First-principles data

Crystal  Symmetry  System  Method  Surface energy [J/m²]
LaVN3(001) slab  P1, triclinic  -  r2SCAN meta-GGA  0.90
ZnIn2SnAs4  I-42m  (110) surface  r²SCAN+rVV10  0.74